Simulation summary

[PET-OMat-S (machine-learned potential)] Mg2Cd4Se5S (P1): formation energy = -0.84 eV atom⁻¹
[r2SCAN+U+rVV10] nickel palladium tin oxide (Ni2PdSnO5) (P1) (remark: the magnetic order is undecided): site magnetic moment (max.) = 1.66 μB, saturation magnetisation μ_0M_s = 0.22 T, magnetic energy difference ΔE = E_other − E_FM (lowest-energy other order) = -27 meV per magnetic atom
[r2SCAN+rVV10] black P (Cmce), dilute-limit Mn incorporation (remark: it replaces P): enthalpy of solution from the pure element = 0.68 eV, heat of solution ΔH_sol at the solubility limit = 2.55 eV, ΔV on adding the solute = -1.3 Å³ per solute atom, magnetic moment m of the solute = 3.9 μB
[r2SCAN] cerium iridium germanide (CeIr2Ge2) (P4/nmm): formation energy = -0.86 eV atom⁻¹
[r2SCAN] Sc-Cu-Ga compound ScCuGa2 (Pnma): NN Cu–Ga separation = 2.46 Å, NN Sc–Ga separation = 2.84 Å
[r2SCAN] SbRhF6 (R-3) (remark: doubtful: it relaxed to a cell whose proportions differ from the given one's by over 8%): electron band mass = 0.91 m₀
[r2SCAN] TiO2(B) (C2/m), self-trapped electron: E_trap = 0.12 eV, depth of the level below the bottom of the conduction band = 0.62 eV, lattice distortion energy = 0.50 eV
[r2SCAN] V2CoIrSi2 (P-4m2): theoretical bandgap energy = 0.48 eV
[r2SCAN] Ca-Ni-Al compound CaNiAl9 (P63/mmc), (10-10) surface, outermost layer half a layer of Ca, subsurface Al: surface relaxation Δz of the outer Ca atoms (relative to the slab center, outward positive) = -0.46 Å
[HSE06+SOC] β-Ca2SiO4 (P21/c), free carriers (electrons): peak τ-scaled power factor σS²/τ at room temperature = 2.8 ×10¹⁰ W/(m K² s), peak τ-scaled power factor σS²/τ at 600 K = 7.7 ×10¹⁰ W/(m K² s), peak τ-scaled power factor σS²/τ at 900 K = 13 ×10¹⁰ W/(m K² s)
[r2SCAN] Sc-Pd-Zn compound Sc8PdZn2 (C2/m): C44 = 49.1 GPa, C55 = 11.7 GPa, C66 = 44.1 GPa, C15 = -4.8 GPa, C25 = -0.2 GPa, C35 = -1.8 GPa
[r2SCAN+U] Mn2(HPO3)F2 (Pnma): convex hull distance ΔE_hull = 0.0 meV/atom, calculated density = 3.53 g/cm³
[HSE06] 4H-SiC (P63mc), Be–Sc complex (Be_Si–Sc_Si) (remark: Be_Si–Sc_Si(+1) can rearrange into a lower defect; Be_Si–Sc_Si can rearrange into a lower defect; shallow levels aren't counted): highest stable q = 1 e
[PET-OMat-S (machine-learned potential)] TaCuNi (P63/mmc): lowest zone-centre optic mode frequency (negative when imaginary) = -63.99 cm^-1
[r2SCAN] Ca-Ag compound Ca2Ag3 (R-3m): partial DOS of Ca 3d states at E_F per eV and Ca atom = 0.41, partial DOS of Ag 4d states at E_F per eV and Ag atom = 0.024
[r2SCAN] Y2Ir3Al9 (C2/c), 193Ir Mössbauer spectrum: site-averaged isomer shift δ_IS (rel. to Ir metal) = 0.40 mm/s